Computed values

## K5EuMo4O16 (P2/m)
DFT-r2SCAN results
cell volume: 433.7 Å³
number of atoms in the cell: 26